First-principles data

| formula | symmetry | method | result |
|---|---|---|---|
| La<sub>2</sub>MgP<sub>2</sub> | P4/mbm | r²SCAN | energy above the hull (EAH) 123 meV/atom; cohesive energy per atom 4.60 eV per atom; density of states at the Fermi energy 0.12 per eV per atom; unrenormalized Sommerfeld coefficient γ<sub>0</sub> 1.45 mJ/(mol K²); calculated density 4.95 g/cm³ |
| CsTlRu<sub>2</sub>O<sub>8</sub> | C2/m | r²SCAN | energy above the hull (EAH) 69 meV/atom; cohesive energy per atom 4.20 eV per atom; density of states at the Fermi energy 0.16 per eV per atom; unrenormalized Sommerfeld coefficient γ<sub>0</sub> 4.4 mJ/(mol K²); calculated density 4.67 g/cm³; ΔE<sub>f</sub> with SOC -1.011 eV per atom |
| YScFe<sub>10</sub> | Pmmm | r²SCAN | energy above the hull (EAH) 59 meV/atom; cohesive energy per atom 4.56 eV per atom; density of states at the Fermi energy 0.74 per eV per atom; unrenormalized Sommerfeld coefficient γ<sub>0</sub> 21.0 mJ/(mol K²); calculated density 6.62 g/cm³ |
| Sr<sub>12</sub>P<sub>5</sub>N<sub>2</sub> | C2/m | r²SCAN+rVV10 | energy above the hull (EAH) 57 meV/atom; cohesive energy per atom 3.69 eV per atom; density of states at the Fermi energy 0.19 per eV per atom; unrenormalized Sommerfeld coefficient γ<sub>0</sub> 8.6 mJ/(mol K²); calculated density 3.46 g/cm³ |
| La<sub>3</sub>ZnO | Imma | r²SCAN+rVV10 | energy above the hull (EAH) 14 meV/atom; cohesive energy per atom 4.82 eV per atom; density of states at the Fermi energy 0.62 per eV per atom; unrenormalized Sommerfeld coefficient γ<sub>0</sub> 7.35 mJ/(mol K²); calculated density 6.66 g/cm³ |
| Ba8Ga2Ge | C2/m | r²SCAN | energy above the hull (EAH) 38 meV/atom; cohesive energy per atom 2.67 eV per atom; density of states at the Fermi energy 0.48 per eV per atom; unrenormalized Sommerfeld coefficient γ<sub>0</sub> 12.4 mJ/(mol K²); calculated density 4.58 g/cm³ |
| CaCoIrB<sub>2</sub> | I-4m2 | r²SCAN | energy above the hull (EAH) 60 meV/atom; cohesive energy per atom 5.77 eV per atom; density of states at the Fermi energy 0.15 per eV per atom; unrenormalized Sommerfeld coefficient γ<sub>0</sub> 1.70 mJ/(mol K²); calculated density 7.56 g/cm³; ΔE<sub>f</sub> with SOC -0.498 eV per atom |
| TbNiAl<sub>2</sub> | Cmcm | r²SCAN | energy above the hull (EAH) 0.0 meV/atom; density of states at the Fermi energy 0.40 per eV per atom; unrenormalized Sommerfeld coefficient γ<sub>0</sub> 3.76 mJ/(mol K²); calculated density 6.34 g/cm³ |